Simulation summary

Task: estimate the r2SCAN result for BaPt2Si2 (Fddd).
Answer: principal EFG component Vzz at the Ba site 4.16 ×10²¹ V/m², Ba-site field-gradient asymmetry parameter 0.60, magnitude of CQ(Ba) 23.7 MHz, highest nuclear quadrupole resonance frequency of barium 12.6 MHz, principal EFG component Vzz at the Si site 3.50 ×10²¹ V/m² and Si-site field-gradient asymmetry parameter 0.48

Q: What does r2SCAN give for orthorhombic GdCuSnSe3 (Cmcm, orthorhombic)?
A: The principal EFG component Vzz at the Gd site is -2.44 ×10²¹ V/m², the Gd-site field-gradient asymmetry parameter is 0.75, the magnitude of CQ(Gd) is 74.8 MHz, the highest nuclear quadrupole resonance frequency of gadolinium is 40.8 MHz, the principal EFG component Vzz at the Cu site is 0.94 ×10²¹ V/m² and the Cu-site field-gradient asymmetry parameter is 0.10.

Task: estimate the r2SCAN result for Sc2Ni3Ge4 (Cmce).
Answer: principal EFG component Vzz at the Sc site -2.05 ×10²¹ V/m², Sc-site field-gradient asymmetry parameter 0.81, magnitude of CQ(Sc) 10.9 MHz and highest nuclear quadrupole resonance frequency of scandium 2.17 MHz

Q: What does r2SCAN give for Ti3TaMn (C2/m)?
A: The principal EFG component Vzz at the Ta site is 4.61 ×10²¹ V/m², the Ta-site field-gradient asymmetry parameter is 0.32, the magnitude of CQ(Ta) is 353 MHz, the highest nuclear quadrupole resonance frequency of tantalum is 74.9 MHz, the principal EFG component Vzz at the Mn site is 2.36 ×10²¹ V/m² and the Mn-site field-gradient asymmetry parameter is 0.36.

Task: estimate the r²SCAN+rVV10 result for monoclinic C5H8N2O4S (P21/c, monoclinic).
Answer: principal EFG component Vzz at the S site 4.97 ×10²¹ V/m², S-site field-gradient asymmetry parameter 0.35, magnitude of CQ(S) 8.34 MHz and highest nuclear quadrupole resonance frequency of sulfur 4.25 MHz

Q: What does r2SCAN give for monoclinic RaHf(AsO4)2 (C2/m, monoclinic)?
A: The principal EFG component Vzz at the Ra site is -23.0 ×10²¹ V/m², the Ra-site field-gradient asymmetry parameter is 0.06, the principal EFG component Vzz at the Hf site is -13.3 ×10²¹ V/m², the Hf-site field-gradient asymmetry parameter is 0.27, the magnitude of CQ(Hf) is 1085 MHz and the highest nuclear quadrupole resonance frequency of hafnium is 231 MHz.

Q: What does r²SCAN+rVV10 give for RbAsS3 (P21)?
A: The principal EFG component Vzz at the Rb site is -1.22 ×10²¹ V/m², the Rb-site field-gradient asymmetry parameter is 0.54, the magnitude of CQ(Rb) is 3.92 MHz, the highest nuclear quadrupole resonance frequency of rubidium is 2.06 MHz, the principal EFG component Vzz at the As site is -23.1 ×10²¹ V/m² and the As-site field-gradient asymmetry parameter is 0.30.

Task: estimate the r²SCAN+rVV10 result for rhombohedral Sn4GeTe4Se (R3m, rhombohedral).
Answer: principal EFG component Vzz at the Ge site -0.79 ×10²¹ V/m², Ge-site field-gradient asymmetry parameter 0.00, magnitude of CQ(Ge) 3.74 MHz, highest nuclear quadrupole resonance frequency of germanium 0.624 MHz, principal EFG component Vzz at the Se site -7.53 ×10²¹ V/m² and Se-site field-gradient asymmetry parameter 0.00

Task: estimate the r²SCAN+rVV10 result for C16H12MnN8 (C2/c).
Answer: principal EFG component Vzz at the Mn site 1.21 ×10²¹ V/m², Mn-site field-gradient asymmetry parameter 0.43, magnitude of CQ(Mn) 9.65 MHz and highest nuclear quadrupole resonance frequency of manganese 2.80 MHz

Task: estimate the r2SCAN result for tetragonal MnNi3Ga2 (P4/mmm, tetragonal).
Answer: principal EFG component Vzz at the Mn site 1.57 ×10²¹ V/m², Mn-site field-gradient asymmetry parameter 0.00, magnitude of CQ(Mn) 12.5 MHz, highest nuclear quadrupole resonance frequency of manganese 3.75 MHz, principal EFG component Vzz at the Ga site -1.29 ×10²¹ V/m² and Ga-site field-gradient asymmetry parameter 0.00

Task: estimate the r²SCAN+rVV10 result for monoclinic K4(Se2)(SeH)2 (C2/m, monoclinic).
Answer: principal EFG component Vzz at the H site 1.75 ×10²¹ V/m², H-site field-gradient asymmetry parameter 0.06, magnitude of CQ(H) 0.121 MHz and highest nuclear quadrupole resonance frequency of hydrogen 0.093 MHz

Q: What does r²SCAN+U give for rhombohedral Ca4MnF10 (R-3m, rhombohedral)?
A: The principal EFG component Vzz at the Mn site is -1.38 ×10²¹ V/m², the Mn-site field-gradient asymmetry parameter is 0.00, the magnitude of CQ(Mn) is 11.0 MHz and the highest nuclear quadrupole resonance frequency of manganese is 3.30 MHz.

Task: estimate the r2SCAN result for tetragonal TaNb2Pd (P4mm, tetragonal).
Answer: principal EFG component Vzz at the Ta site 8.52 ×10²¹ V/m², Ta-site field-gradient asymmetry parameter 0.00, magnitude of CQ(Ta) 653 MHz, highest nuclear quadrupole resonance frequency of tantalum 140 MHz, principal EFG component Vzz at the Pd site -6.41 ×10²¹ V/m² and Pd-site field-gradient asymmetry parameter 0.00

Q: What does r2SCAN give for YZrFe4Si4 (P4/mmm)?
A: The principal EFG component Vzz at the Y site is 0.21 ×10²¹ V/m², the Y-site field-gradient asymmetry parameter is 0.00, the principal EFG component Vzz at the Zr site is -1.71 ×10²¹ V/m², the Zr-site field-gradient asymmetry parameter is 0.00, the magnitude of CQ(Zr) is 7.26 MHz and the highest nuclear quadrupole resonance frequency of zirconium is 2.18 MHz.

Q: What does r2SCAN give for rhombohedral La3MgPt8 (R3m, rhombohedral)?
A: The principal EFG component Vzz at the Mg site is -0.56 ×10²¹ V/m², the Mg-site field-gradient asymmetry parameter is 0.00, the magnitude of CQ(Mg) is 2.71 MHz and the highest nuclear quadrupole resonance frequency of magnesium is 0.813 MHz.

Task: estimate the r2SCAN result for TbWB4 (Pbam).
Answer: principal EFG component Vzz at the W site -9.54 ×10²¹ V/m² and W-site field-gradient asymmetry parameter 0.06

Q: What does r2SCAN give for tetragonal yttrium nickel borocarbide (YNi2B2C) (I4/mmm, tetragonal)?
A: The principal EFG component Vzz at the B site is -1.25 ×10²¹ V/m², the B-site field-gradient asymmetry parameter is 0.00, the magnitude of CQ(B) is 1.23 MHz, the highest nuclear quadrupole resonance frequency of boron is 0.614 MHz, the principal EFG component Vzz at the C site is -1.71 ×10²¹ V/m² and the C-site field-gradient asymmetry parameter is 0.00.

Task: estimate the r²SCAN+rVV10 result for triclinic C16H10ClNO2 (P-1, triclinic).
Answer: principal EFG component Vzz at the N site -8.33 ×10²¹ V/m², N-site field-gradient asymmetry parameter 0.09, magnitude of CQ(N) 4.12 MHz, highest nuclear quadrupole resonance frequency of nitrogen 3.18 MHz, principal EFG component Vzz at the Cl site 35.8 ×10²¹ V/m² and Cl-site field-gradient asymmetry parameter 0.17

Q: What does r²SCAN+rVV10 give for monoclinic Sn2GeS4 (P21/c, monoclinic)?
A: The principal EFG component Vzz at the Ge site is -3.84 ×10²¹ V/m², the Ge-site field-gradient asymmetry parameter is 0.28, the magnitude of CQ(Ge) is 18.2 MHz and the highest nuclear quadrupole resonance frequency of germanium is 3.01 MHz.

Task: estimate the r2SCAN result for Mg4Ru (I4/m).
Answer: principal EFG component Vzz at the Mg site 1.42 ×10²¹ V/m², Mg-site field-gradient asymmetry parameter 0.47, magnitude of CQ(Mg) 6.81 MHz, highest nuclear quadrupole resonance frequency of magnesium 1.97 MHz, principal EFG component Vzz at the Ru site -4.76 ×10²¹ V/m² and Ru-site field-gradient asymmetry parameter 0.00

Task: estimate the r²SCAN+rVV10 result for triclinic Cs2LiNbS4 (P-1, triclinic).
Answer: principal EFG component Vzz at the Li site -0.057 ×10²¹ V/m², Li-site field-gradient asymmetry parameter 0.52, magnitude of CQ(Li) 0.055 MHz, highest nuclear quadrupole resonance frequency of lithium 0.029 MHz, principal EFG component Vzz at the Nb site 2.52 ×10²¹ V/m² and Nb-site field-gradient asymmetry parameter 0.57

Task: estimate the r2SCAN result for cubic MgRh7 (Fm-3m, cubic).
Answer: principal EFG component Vzz at the Mg site 0.00 ×10²¹ V/m²

Q: What does r2SCAN give for triclinic CuAu2PS4 (P1, triclinic)?
A: The principal EFG component Vzz at the Cu site is -1.31 ×10²¹ V/m², the Cu-site field-gradient asymmetry parameter is 0.92, the magnitude of CQ(Cu) is 7.00 MHz, the highest nuclear quadrupole resonance frequency of copper is 3.96 MHz, the principal EFG component Vzz at the P site is 0.61 ×10²¹ V/m² and the P-site field-gradient asymmetry parameter is 0.15.

Q: What does r²SCAN+rVV10 give for orthorhombic NaTl2SrBr5 (Cmc21, orthorhombic)?
A: The principal EFG component Vzz at the Na site is 0.81 ×10²¹ V/m², the Na-site field-gradient asymmetry parameter is 0.73, the magnitude of CQ(Na) is 2.04 MHz, the highest nuclear quadrupole resonance frequency of sodium is 1.11 MHz, the principal EFG component Vzz at the Sr site is 2.10 ×10²¹ V/m² and the Sr-site field-gradient asymmetry parameter is 0.22.

Task: estimate the r2SCAN result for tetragonal Sc3Co2Ni (P4/mmm, tetragonal).
Answer: principal EFG component Vzz at the Co site 0.52 ×10²¹ V/m², Co-site field-gradient asymmetry parameter 0.00, magnitude of CQ(Co) 5.31 MHz, highest nuclear quadrupole resonance frequency of cobalt 1.14 MHz, principal EFG component Vzz at the Ni site -0.77 ×10²¹ V/m² and Ni-site field-gradient asymmetry parameter 0.00

Q: What does r2SCAN give for cubic V6PdGe (Pm-3, cubic)?
A: The principal EFG component Vzz at the V site is -1.92 ×10²¹ V/m², the V-site field-gradient asymmetry parameter is 0.84, the magnitude of CQ(V) is 2.41 MHz, the highest nuclear quadrupole resonance frequency of vanadium is 0.477 MHz, the principal EFG component Vzz at the Pd site is 1.61 ×10²¹ V/m² and the Pd-site field-gradient asymmetry parameter is 0.00.

Q: What does r2SCAN give for orthorhombic NbPdZn (Cmcm, orthorhombic)?
A: The principal EFG component Vzz at the Nb site is 7.35 ×10²¹ V/m², the Nb-site field-gradient asymmetry parameter is 0.01, the magnitude of CQ(Nb) is 56.8 MHz, the highest nuclear quadrupole resonance frequency of niobium is 9.47 MHz, the principal EFG component Vzz at the Pd site is 4.45 ×10²¹ V/m² and the Pd-site field-gradient asymmetry parameter is 0.42.

Q: What does r2SCAN give for orthorhombic MgZnZrO4 (Imma, orthorhombic)?
A: The principal EFG component Vzz at the Mg site is 0.69 ×10²¹ V/m², the Mg-site field-gradient asymmetry parameter is 0.32, the magnitude of CQ(Mg) is 3.30 MHz, the highest nuclear quadrupole resonance frequency of magnesium is 0.970 MHz, the principal EFG component Vzz at the Zn site is -2.56 ×10²¹ V/m² and the Zn-site field-gradient asymmetry parameter is 0.69.

Task: estimate the r²SCAN+U result for cubic BaNpO3 (Pm-3m, cubic).
Answer: principal EFG component Vzz at the Ba site 0.00 ×10²¹ V/m², principal EFG component Vzz at the Np site 0.00 ×10²¹ V/m², principal EFG component Vzz at the O site -1.71 ×10²¹ V/m², O-site field-gradient asymmetry parameter 0.00, magnitude of CQ(O) 1.06 MHz and highest nuclear quadrupole resonance frequency of oxygen 0.317 MHz

Q: What does r²SCAN+rVV10 give for triclinic C20H36NiS8 (P-1, triclinic)?
A: The principal EFG component Vzz at the Ni site is -10.5 ×10²¹ V/m², the Ni-site field-gradient asymmetry parameter is 0.63, the magnitude of CQ(Ni) is 41.0 MHz and the highest nuclear quadrupole resonance frequency of nickel is 21.8 MHz.

Q: What does r2SCAN give for ScHfInAl (P4mm)?
A: The principal EFG component Vzz at the Al site is -2.78 ×10²¹ V/m², the Al-site field-gradient asymmetry parameter is 0.00, the magnitude of CQ(Al) is 9.87 MHz and the highest nuclear quadrupole resonance frequency of aluminum is 2.96 MHz.

Task: estimate the r²SCAN+rVV10 result for tetragonal CsPbBrCl2 (P4/mbm, tetragonal).
Answer: principal EFG component Vzz at the Br site 17.8 ×10²¹ V/m², Br-site field-gradient asymmetry parameter 0.00, magnitude of CQ(Br) 133 MHz, highest nuclear quadrupole resonance frequency of bromine 66.6 MHz, principal EFG component Vzz at the Cl site 7.86 ×10²¹ V/m² and Cl-site field-gradient asymmetry parameter 0.09